Calculated properties

tetragonal La2MgRh4Bi3 in P-4m2 by r2SCAN → ε_2^inter(3 eV) 11, ε_2^inter(5 eV) 7.6
monoclinic Sr3Pt2Ga4 in C2/m by r2SCAN → ε_2^inter(0.5 eV) 43, ε_2^inter(0.75 eV) 34, ε_2^inter(1 eV) 27, ε_2^inter(1.25 eV) 25, ε_2^inter(1.5 eV) 21, ε_2^inter(2 eV) 15
Sc2Ir5AlSi2 in P4/mbm by r2SCAN → ε_2^inter(0.5 eV) 63, ε_2^inter(0.75 eV) 26, ε_2^inter(1 eV) 16, ε_2^inter(1.25 eV) 14, ε_2^inter(1.5 eV) 12, ε_2^inter(2 eV) 12
RuSi in Immm by r2SCAN → ε_2^inter(0.5 eV) 14, ε_2^inter(0.75 eV) 14, ε_2^inter(1 eV) 11, ε_2^inter(1.25 eV) 13, ε_2^inter(1.5 eV) 9.7, ε_2^inter(2 eV) 12
orthorhombic SnTe in Cmcm by r2SCAN+rVV10 → ε_2^inter(0.5 eV) 0.00, ε_2^inter(0.75 eV) 1.3, ε_2^inter(1 eV) 17, ε_2^inter(1.25 eV) 36, ε_2^inter(1.5 eV) 64, ε_2^inter(2 eV) 36
monoclinic TiTa2Nb2 in C2/m by r2SCAN → ε_2^inter(0.5 eV) 128, ε_2^inter(0.75 eV) 70, ε_2^inter(1 eV) 36, ε_2^inter(1.25 eV) 22, ε_2^inter(1.5 eV) 15, ε_2^inter(2 eV) 11
orthorhombic HfTiGe4 in Amm2 by r2SCAN → ε_2^inter(3 eV) 23, ε_2^inter(5 eV) 15
trigonal PtSbSe in P3m1 by r2SCAN → ε_2^inter(3 eV) 15, ε_2^inter(5 eV) 6.2
tetragonal Y3Co2In in P4/mmm by r2SCAN → ε_2^inter(0.5 eV) 23, ε_2^inter(0.75 eV) 26, ε_2^inter(1 eV) 14, ε_2^inter(1.25 eV) 13, ε_2^inter(1.5 eV) 14, ε_2^inter(2 eV) 18
Cu6Zn3Ga2 in C2/m by r2SCAN → ε_2^inter(3 eV) 13, ε_2^inter(5 eV) 6.1
rhombohedral SrRhCuZn in R3m by r2SCAN → ε_2^inter(0.5 eV) 51, ε_2^inter(0.75 eV) 22, ε_2^inter(1 eV) 17, ε_2^inter(1.25 eV) 15, ε_2^inter(1.5 eV) 13, ε_2^inter(2 eV) 14
orthorhombic CaPtAuAl5 in Imm2 by r2SCAN → ε_2^inter(0.5 eV) 29, ε_2^inter(0.75 eV) 23, ε_2^inter(1 eV) 27, ε_2^inter(1.25 eV) 28, ε_2^inter(1.5 eV) 27, ε_2^inter(2 eV) 22
monoclinic La4BiSbS2 in P2/m by r2SCAN+rVV10 → ε_2^inter(3 eV) 8.5, ε_2^inter(5 eV) 6.9
orthorhombic Sr2CaSn5 in Cmcm by r2SCAN → ε_2^inter(3 eV) 13, ε_2^inter(5 eV) 6.1